According to DFT-r2SCAN, the (11-20) face of hexagonal AlNiLa3S7 in P6_3 (top layer half a plane of S, then half a plane of Ni2Al2S2, half a plane of S and La) has a local moment on the nickel atoms nearest the surface of 1.27 Bohr magnetons.